At the DFT-PBEsol level, Co2MnSb (Fm-3m) (on the lattice of Co2MnGa) shows a lowest optical phonon frequency at Γ (imaginary shown as negative) of 243.8 cm^-1.

At the r2SCAN-L level, Pd₂NiIn₃ (P4/mmm) shows an average DOS within approximately ±0.4 eV of the Fermi level of 0.385 states/eV per atom.